Calculated properties

We ran r2SCAN on V₂FeCoP₂ (Pmc2₁) and found that its largest spin magnetic moment in an atom-centered sphere is 1.02 μ_B and its total energy of the lowest non-AM ordering minus that of the lowest AM ordering is -3.6 meV per magnetic atom. When V₅FeSi₂ (P4̄m2) is calculated with r2SCAN, the largest spin magnetic moment in an atom-centered sphere is 1.25 μ_B. When MnF₂ (Fm3̄m) is calculated with r2SCAN+U, the largest spin magnetic moment in an atom-centered sphere is 4.40 μ_B. Experiment gives MnF2 (rutile, P42/mnm) an ordered moment of 5 μB (for Mn). We ran r2SCAN+U on Ba₄FeRuO₈ (Cmmm) and found that its largest spin magnetic moment in an atom-centered sphere is 3.93 μ_B. We ran r2SCAN+U+rVV10 on Cs₃AgCu₂Cl₈ (C2/m) and found that its largest spin magnetic moment in an atom-centered sphere is 0.51 μ_B. When GdCu₃(OH)₆Cl₃ (P3̄m1) is calculated with r2SCAN+U, the largest spin magnetic moment in an atom-centered sphere is 6.89 μ_B. When AgCu₄(AsO₄)₃ (C2/c) is calculated with r2SCAN+U, the largest spin magnetic moment in an atom-centered sphere is 0.75 μ_B and the total energy of the lowest non-AM ordering minus that of the lowest AM ordering is -8.3 meV per magnetic atom. We ran r2SCAN+U on MgNiPdF₆ (P4₂nm) and found that its largest spin magnetic moment in an atom-centered sphere is 1.75 μ_B, its average spin splitting in the highest 1 eV of occupied states is 0.044 eV, its avg. spin splitting (CBM to CBM + 1 eV) is 0.069 eV and its total energy of the lowest non-AM ordering minus that of the lowest AM ordering is 0.2 meV per magnetic atom.